{"formula": "GeAs2Te4", "sg": "R-3m", "xc": "Slack's formula on r2SCAN+rVV10's elastic constants", "lattice thermal conductivity estimated with the Slack equation at room temperature [W m⁻¹ K⁻¹]": 5.6}